First-principles data

| compound | symmetry | method | ρλ figure of merit along the worst transport axis [×10⁻¹⁶ Ω m²] |
|---|---|---|---|
| monoclinic Br8 Y5 | C2/m, no. 12 | r²SCAN+rVV10 | 901 |
| tetragonal Ni3 Sc4 Zn1 | P4/mmm, no. 123 | r²SCAN | 9.36 |